Simulation summary

monoclinic In₆PNAs₂Sb₂ in Cm, No. 8 was studied in PBEsol, where its cell volume equals 647.5 Å³, its number of formula units Z equals 2 and its volume per atom equals 26.98 Å³.

C14 Os₂Ce in P6₃/mmc, No. 194 was studied in r2SCAN, where its conventional cell volume equals 218.8 Å³ and its number of atoms in the cell equals 12.

orthorhombic AuRbO₂ in Cmcm, No. 63 was studied in r2SCAN, where its cell volume V equals 346.9 Å³ and its number of formula units Z equals 4.

rhombohedral NiMg₃O₄ in R3̄m, No. 166 was studied in r2SCAN+U, where its conventional cell volume (hexagonal axes, Z = 3) equals 222.0 Å³.